Computed values

BaMg2Ga2N4 (Cm) was studied in r2SCAN meta-GGA, where its a-axis lattice thermal conductivity at room temperature (r2SCAN, phonon BTE) equals 7.56 W/m-K, its lattice thermal conductivity along the b axis at room temperature (BTE, r2SCAN) equals 11.11 W/m-K, its κ_L,c(300 K) from DFT (r2SCAN) + phonon BTE equals 6.63 W/m-K, its r2SCAN BTE mean free path Λ_50 at 50% thermal conductivity accumulation at room temperature equals 82.2 nm, its direction-averaged phonon thermal conductivity of the isotopically pure crystal at room temperature from the Boltzmann transport equation with r2SCAN equals 8.32 W/m-K and its relative weight of four-phonon processes in the scattering of heat-conducting phonons at room temperature (r2SCAN Boltzmann transport) equals 5.2 %. Rb2NpO4 (#139) was studied in r²SCAN+rVV10 (remark: without scattering by spins), where its a-axis lattice thermal conductivity at room temperature (r2SCAN, phonon BTE) equals 5.58 W/m-K, its lattice thermal conductivity along the b axis at room temperature (BTE, r2SCAN) equals 5.58 W/m-K, its κ_L,c(300 K) from DFT (r2SCAN) + phonon BTE equals 2.10 W/m-K, its direction-averaged phonon thermal conductivity of the isotopically pure crystal at room temperature from the Boltzmann transport equation with r2SCAN equals 4.44 W/m-K and its largest principal value of the r2SCAN BTE lattice thermal conductivity tensor at room temperature equals 5.58 W/m-K. Within r2SCAN meta-GGA, GaAl3N4 (Cm) is found to have an a-axis lattice thermal conductivity at room temperature (r2SCAN, phonon BTE) of 126.47 W/m-K, a lattice thermal conductivity along the b axis at room temperature (BTE, r2SCAN) of 172.89 W/m-K, a κ_L,c(300 K) from DFT (r2SCAN) + phonon BTE of 140.40 W/m-K, a r2SCAN BTE mean free path Λ_50 at 50% thermal conductivity accumulation at room temperature of 568.9 nm, a direction-averaged phonon thermal conductivity of the isotopically pure crystal at room temperature from the Boltzmann transport equation with r2SCAN of 150.81 W/m-K and a relative weight of four-phonon processes in the scattering of heat-conducting phonons at room temperature (r2SCAN Boltzmann transport) of 2.0 %. Ba2W2N5 (#12) was studied in r²SCAN+rVV10 (remark: without scattering by electrons), where its a-axis lattice thermal conductivity at room temperature (r2SCAN, phonon BTE) equals 2.17 W/m-K, its lattice thermal conductivity along the b axis at room temperature (BTE, r2SCAN) equals 2.62 W/m-K, its κ_L,c(300 K) from DFT (r2SCAN) + phonon BTE equals 2.09 W/m-K, its direction-averaged phonon thermal conductivity of the isotopically pure crystal at room temperature from the Boltzmann transport equation with r2SCAN equals 2.28 W/m-K and its largest principal value of the r2SCAN BTE lattice thermal conductivity tensor at room temperature equals 2.62 W/m-K. Within r2SCAN meta-GGA, CaMgF4 (#15) is found to have an a-axis lattice thermal conductivity at room temperature (r2SCAN, phonon BTE) of 4.86 W/m-K, a lattice thermal conductivity along the b axis at room temperature (BTE, r2SCAN) of 3.52 W/m-K, a κ_L,c(300 K) from DFT (r2SCAN) + phonon BTE of 4.82 W/m-K, a r2SCAN BTE mean free path Λ_50 at 50% thermal conductivity accumulation at room temperature of 12.1 nm, a direction-averaged phonon thermal conductivity of the isotopically pure crystal at room temperature from the Boltzmann transport equation with r2SCAN of 4.30 W/m-K and a relative weight of four-phonon processes in the scattering of heat-conducting phonons at room temperature (r2SCAN Boltzmann transport) of 8.2 %. ordered PbAs0.25P0.75 (#148) was studied in r²SCAN+rVV10, where its a-axis lattice thermal conductivity at room temperature (r2SCAN, phonon BTE) equals 1.84 W/m-K, its lattice thermal conductivity along the b axis at room temperature (BTE, r2SCAN) equals 1.84 W/m-K, its κ_L,c(300 K) from DFT (r2SCAN) + phonon BTE equals 1.53 W/m-K, its r2SCAN BTE mean free path Λ_50 at 50% thermal conductivity accumulation at room temperature equals 85.8 nm, its direction-averaged phonon thermal conductivity of the isotopically pure crystal at room temperature from the Boltzmann transport equation with r2SCAN equals 1.74 W/m-K and its relative weight of four-phonon processes in the scattering of heat-conducting phonons at room temperature (r2SCAN Boltzmann transport) equals 11.9 %. Na4NpO5 (#87) was studied in r²SCAN+rVV10 (remark: without scattering by spins), where its a-axis lattice thermal conductivity at room temperature (r2SCAN, phonon BTE) equals 5.58 W/m-K, its lattice thermal conductivity along the b axis at room temperature (BTE, r2SCAN) equals 5.58 W/m-K, its κ_L,c(300 K) from DFT (r2SCAN) + phonon BTE equals 8.81 W/m-K, its direction-averaged phonon thermal conductivity of the isotopically pure crystal at room temperature from the Boltzmann transport equation with r2SCAN equals 6.66 W/m-K and its largest principal value of the r2SCAN BTE lattice thermal conductivity tensor at room temperature equals 8.81 W/m-K.